| formula | symmetry | case | functional | result |
|---|---|---|---|---|
| tetragonal Hf2TaRh intermetallic | #123 | - | DFT-r2SCAN | CIELAB lightness 80; CIELAB a* (+ red, − green) -1; yellowness (b*) 11; CIELAB chroma C* 11 |
| orthorhombic calcium zirconium oxide Ca2ZrO4 | #55 | Al(Zr) defect | r²SCAN with HSE06 band edges | number of unpaired spins in charge state +1 0.00; number of unpaired spins in charge state 0 1; number of unpaired spins in charge state -1 0.00 |
| wolframite-type manganese(II) molybdate | - | (001) face, outermost layer O, subsurface O and MnMo | r²SCAN+U | surface energy γ 0.83 J/m^2 |
| hexagonal aluminum rhodium oxide Al4Rh2O9 | #193 | - | DFT-r2SCAN | a-axis lattice thermal conductivity at 300 K (r2SCAN, phonon BTE) 35.04 W/m-K; lattice thermal cond. κ_latt ∥ b (T = 300 K, r2SCAN, Boltzmann eq.) 35.04 W/m-K; lattice thermal conductivity along [001] at 300 K obtained by solving the BTE with r2SCAN force constants 23.90 W/m-K; Λ at κ_cum/κ_L = 0.5 (r2SCAN phonon BTE, 300 K) 89.5 nm; directionally averaged lattice thermal conductivity κ_l at 300 K for a monoisotopic composition (Peierls–Boltzmann equation, r2SCAN) 31.70 W/m-K; proportion of heat-carrying phonon scattering due to four-phonon interactions in an r2SCAN BTE calculation at 300 K 1.9 % |
| monoclinic cesium lanthanum yttrium telluride Cs3La2YTe6 | #12 | - | r²SCAN+rVV10 | hole effective mass along the a axis 0.54 m0; effective hole mass parallel to b 0.55 m0; effective hole mass along the ab-plane normal 3.0 m0 |
| P63/mmc Zr3Al3C5(0001) on I4/mmm TiAl3(001) | - | - | r²SCAN+rVV10 | work of separation W_sep 2.79 J/m^2; minimum atom–atom distance between film and substrate 2.59 angstrom; ΔΦ (Zr3Al3C5 relative to TiAl3) -1.51 eV |
| tetragonal Sc3FeAu2 intermetallic | #123 | - | DFT-r2SCAN | Sc–Fe nearest-neighbor distance 2.80 angstrom; Sc–Au nearest-neighbor distance 2.91 angstrom |
| monoclinic caesium tetratitanate | #12 | - | r²SCAN+rVV10 | average volume per atom 14.7 Å^3/atom |